DFT results

1. amorphous As32Ge18S50: r2SCAN+rVV10 (remark: a learned potential made the glass) density 3.318 g/cm³, Young's modulus 19.911 GPa, mean coordination 2.670, mean bond length 2.314 Å, formation energy -0.135 eV/atom
2. TlLa4AlTiTa4O20 (space group P21): r2SCAN density 7.60 g/cm³, energy above competing phases 75 meV/atom, cohesive energy 6.98 eV/atom
3. amorphous Al2O3-MgO-SiO2-Y2O3 (35.3 mol% Al2O3, 18.7 mol% SiO2 and 8.6 mol% Y2O3, balance MgO): r2SCAN+rVV10 (remark: a learned potential made the glass) density 3.335 g/cm³, Young's modulus 124.852 GPa, mean coordination of the cations 4.776, mean bond length 1.929 Å, formation energy -3.216 eV/atom
4. monoclinic LaTaO4: r2SCAN+rVV10 density 7.86 g/cm³, energy above competing phases -54 meV/atom, cohesive energy 7.53 eV/atom
5. amorphous Se54As26Ge20: r2SCAN+rVV10 (remark: a learned potential made the glass) density 4.29 g/cm³
6. NiHf(BO3)2 (space group C2/c): r2SCAN+U density 6.64 g/cm³, energy above competing phases 28 meV/atom
7. La6Co5GeC5 (space group Pmmm, #47): r2SCAN density 6.59 g/cm³, energy above competing phases 61 meV/atom, cohesive energy 5.52 eV/atom, states at Fermi level 0.35 per eV per atom
8. ordered NaAl0.5Ga0.5Te2 (space group I-42m, #121): r2SCAN density 4.630 g/cm³, mean distance to the nearest neighbour 2.842 Å, lattice constant a 8.265 Å, lattice constant c 6.858 Å, mean distance from the Te site to its 2 nearest neighbours 2.647 Å
9. TaSe2 (space group C2/m, #12): r2SCAN+rVV10 density 8.50 g/cm³, energy above competing phases 20 meV/atom, cohesive energy 5.50 eV/atom, states at Fermi level 0.40 per eV per atom [expt.: TaSe2 (α): density 8.6 g/cm³]
10. Zr13Ni26Si26C (space group I4/m, #87), no spin: r2SCAN density 6.43 g/cm³, cohesive energy 5.70 eV/atom, states at Fermi level 0.489 per eV per atom
11. RaAg2Au4 (space group P-1, #2): r2SCAN density 12.80 g/cm³, energy above competing phases 26 meV/atom, cohesive energy 3.33 eV/atom, states at Fermi level 0.24 per eV per atom
12. Ce2Ru2In (space group Cmmm, #65): r2SCAN density 8.92 g/cm³, energy above competing phases 84 meV/atom, cohesive energy 5.08 eV/atom, states at Fermi level 0.92 per eV per atom
13. LiZn2AlSe4 (space group I-4, #82): HSE06 density 4.343 g/cm³, mean distance to the nearest neighbour 2.433 Å, lattice constant a 5.666 Å, lattice constant c 11.45 Å, mean distance from the Zn site to its 4 nearest neighbours 2.476 Å
14. ZrTiRu2Rh2Al2 (space group R-3m): HSE06 density 8.64 g/cm³, energy above competing phases 10 meV/atom
15. amorphous Fe43Co34B15Ta8: r2SCAN (remark: a learned potential made the glass) density 9.05 g/cm³
16. ZrTa2C2 (space group R-3m, #166): r2SCAN density 11.73 g/cm³, energy above competing phases -9 meV/atom, cohesive energy 8.20 eV/atom, states at Fermi level 0.19 per eV per atom